{"formula": "FePtNi2", "sg": "Pmm2", "xc": "DFT (LDA)", "remark": "another spin order may be lower", "magnetic moment [μB per formula unit]": 4.66}
{"formula": "Ag2SnSe2S", "sg": "Cmc21", "xc": "DFT-r2SCAN", "magnetic moment [μB per formula unit]": 0.00}
{"formula": "Mn₄SiSb₂", "sg": "I4/mcm, no. 140", "xc": "DFT-r2SCAN", "magnetic moment [μB per formula unit]": 0.00}
{"formula": "Ag₂RuBr₆", "sg": "R3̄, no. 148", "xc": "DFT-PBEsol", "magnetic moment [μB per formula unit]": 1.98}
{"formula": "Ni₂O(SO₄)", "sg": "I4₁/amd, no. 141", "xc": "PBE+U", "magnetic moment [μB per formula unit]": 0.00}
{"formula": "Mg₄CuO₅", "sg": "I4/m, no. 87", "xc": "DFT-PBEsol", "magnetic moment [μB per formula unit]": 0.42}
{"formula": "Pb₄OS₃", "sg": "Pm3̄m, no. 221", "xc": "r²SCAN+rVV10", "magnetic moment [μB per formula unit]": 0.00}
{"formula": "Fe4Se5", "sg": "P4/n", "xc": "r²SCAN+rVV10", "magnetic moment [μB per formula unit]": 0.00}